First-principles data

1. La2LuGa4AlO12 (Ibca): r2SCAN total magnetic moment per formula unit 0.00 μB
2. VS2 (vanadium disulfide) (P63mc, hexagonal): HSEsol (remark: other calculations of this phase find no net moment) total magnetic moment per formula unit 1.00 μB
3. MnPd (Pm-3m): r2SCAN (remark: in its own antiferromagnetic order) total magnetic moment per formula unit 0.00 μB
4. Mn5P2Se2 (P-3m1, trigonal): r²SCAN+rVV10 total magnetic moment per formula unit 0.00 μB